Computed values

* AgSn4 [No. 68]: HISS volume of the conventional unit cell 507.2 Å³, number of atoms in the cell 20, volume per atom 25.36 Å³
* La3LuO6 [No. 156]: PET-OMat-S (machine-learned potential) volume of the unit cell 156.3 Å³, number of atoms in the cell 10, volume per atom 15.63 Å³
* Li2SbTe5 [No. 123]: GGA-PBEsol unit-cell volume (Z = 1) 220.6 Å³
* ScRhNi2 [P4/mmm]: LDA (remark: doubtful) conventional cell volume (Z = 1) 50.55 Å³
* WMoVCrC2 [No. 99]: GGA-PBEsol volume of the unit cell (Z = 1) 65.20 Å³
* Ta3Nb5 [No. 47]: LDA unit cell volume 137.5 Å³, number of formula units Z 1
* TiW3 [No. 123]: GGA-PBEsol volume of the conventional unit cell (Z = 1) 62.17 Å³, volume per atom 15.54 Å³
* NbCoSn half-Heusler: LDA volume of the conventional unit cell (12 atoms) 199.0 Å³, volume per atom 16.58 Å³
* ZnBe3Se4 [No. 215]: r2SCAN+rVV10 cell volume (8 atoms) 146.9 Å³
* Ba2InO [Cmcm]: r2SCAN+rVV10 cell volume V (Z = 4) 459.8 Å³
* hcp Cu [P63/mmc]: SevenNet-0 (machine-learned potential) unit cell volume 23.60 Å³, number of atoms in the cell 2
* Ta2Si3C2Ge3 [No. 44]: GGA-PBE unit cell volume 325.2 Å³, number of atoms in the cell 20
* ScP3O9 [R3]: r²SCAN cell volume V (hexagonal axes) 696.9 Å³, number of formula units Z 3
* Li2NiGe2 [No. 141]: r²SCAN conventional cell volume 284.4 Å³, number of formula units Z 4
* 1T-PtS2 [No. 164]: LDA (remark: doubtful: it relaxed to a cell whose proportions differ from the given one's by over 8%) unit cell volume 49.57 Å³, number of atoms in the cell 3
* CuAg2InP2O8 [No. 12]: GGA-PBEsol unit cell volume (28 atoms) 338.9 Å³, volume per atom 12.10 Å³